According to rVV10, Mo$_2$S$_2$SeTe (Cm, no. 8) has a volume of the conventional unit cell of 251.6 Å³, a number of atoms in the cell of 12 and a volume per atom of 20.97 Å³.

At the PET-OMAD-S (machine-learned potential) level, TaW$_3$ (R$\bar{3}$m, no. 166) shows a cell volume (hexagonal axes) of 193.3 Å³ and a number of formula units Z of 3.

According to PBEsol, Ta$_3$HfV$_2$C$_6$ (P4mm, no. 99) has a unit cell volume of 126.2 Å³, a number of atoms in the cell of 12 and a volume per atom of 10.52 Å³.

According to optB88-vdW, CsAlSeTe (Fmmm, no. 69) has a conventional cell volume of 1104 Å³, a number of formula units Z of 8 and a volume per atom of 34.50 Å³.

At the r2SCAN+rVV10 level, Tl2O (P-3m1) shows a unit cell volume (Z = 1) of 68.31 Å³ and a volume per atom of 22.77 Å³.

At the PBEsol level, RhCo$_2$ (P4/nmm, no. 129) shows a conventional cell volume (Z = 2) of 69.35 Å³ and a volume per atom of 11.56 Å³.

At the PBEsol level, Ti$_3$MoRh$_2$ (P$\bar{3}$m1, no. 164) shows a unit-cell volume (12 atoms) of 174.7 Å³.

At the SevenNet-l3i5 (machine-learned potential) level, LaMo$_2$Si$_2$N (I4/mmm, no. 139) shows a unit cell volume (Z = 2) of 207.7 Å³.

At the r²SCAN level, TaF (P4$_2$/m, no. 84) shows a unit-cell volume of 529.6 Å³ and a number of atoms in the cell of 32.

At the r²SCAN level, KNbSi3O9 (P-6c2) shows a unit cell volume of 392.3 Å³, a number of atoms in the cell of 28 and a volume per atom of 14.01 Å³.

According to SOGGA, LaZnAsN (R3m, no. 160) has a cell volume V (hexagonal axes) of 238.2 Å³ and a number of atoms in the cell of 12.

At the r2SCAN+rVV10 level, Ag$_3$AsSe$_4$ (Pmn2$_1$, no. 31) shows a cell volume V (Z = 2) of 394.2 Å³.

At the r²SCAN level, Mg$_2$CdSe$_3$ (Cc, no. 9) shows a unit cell volume (24 atoms) of 650.2 Å³.

At the BEEF-vdW level, LaPd$_5$P (P4/mmm, no. 123) shows a cell volume V of 125.4 Å³ and a number of atoms in the cell of 7.

According to PBEsol, Cu (Fm-3m) has a volume of the unit cell (4 atoms) of 45.76 Å³.

According to r2SCAN+rVV10, Al$_4$PAs$_3$ (Pc, no. 7) has a unit cell volume of 353.8 Å³ and a number of formula units Z of 2.

According to TM, TaNiCu$_4$ (F$\bar{4}$3m, no. 216) has a conventional cell volume of 292.8 Å³ and a number of formula units Z of 4.

According to r²SCAN, CaW$_3$O$_9$ (P2$_1$/m, no. 11) has a unit cell volume (26 atoms) of 329.4 Å³.

At the r2SCAN+rVV10 level, PtGa2I4Cl4 (C2/m) shows a cell volume V (22 atoms) of 720.1 Å³ and a volume per atom of 32.73 Å³.

At the PBEsol level, Zn$_3$Sb$_2$S$_2$Cl$_8$ (C2/m, no. 12) shows a volume of the conventional unit cell of 696.2 Å³ and a number of formula units Z of 2.

According to r²SCAN, AuScO (P$\bar{1}$, no. 2) has a unit cell volume (72 atoms) of 1061 Å³.

According to PET-OMat-S (machine-learned potential), Pb$_2$CGe (R3m, no. 160) has a unit-cell volume (hexagonal axes) of 623.2 Å³, a number of atoms in the cell of 24 and a volume per atom of 25.97 Å³.

According to r2SCAN+rVV10, Sn$_2$(PO$_4$)F (P$\bar{4}$2$_1$m, no. 113) has a volume of the unit cell of 265.4 Å³ and a number of atoms in the cell of 16.

According to MACE-MPA-0 (machine-learned potential), L12 Ni$_3$Au has a unit cell volume of 50.70 Å³ and a number of formula units Z of 1.